First-principles data

Compound, Symmetry, Method, Result
Ba2MgAu3Al4, P-4m2, r²SCAN, D(E_F) 0.57 per eV per atom
molybdenum nitride (Mo7N13), "P-3m1, no. 164", r²SCAN+rVV10, net magnetic moment μ 0.00 Bohr magnetons per atom
calcium gold zinc silicide (CaAuZn2Si), "I4mm, no. 107", r²SCAN, average DOS within approximately ±0.2 eV of the Fermi level 0.289 states/eV per atom
In3GaPSb3, "R3m, no. 160", MS1, average DOS within approximately ±0.4 eV of the Fermi level 0.053 states/eV per atom